DD-RSH-CAM predicts that the point defect V_O in SnCa6O8 (space group Fm-3m) (24e site (0.22, 0, 0)) (remark: further charges may be stable) has a (+/2+) double donor level above the valence band of 3.63 eV, a (+/2+) double donor level below the conduction band of 2.90 eV, a (0/+) donor level above the valence band of 4.13 eV and a (0/+) donor level below the conduction band of 2.40 eV.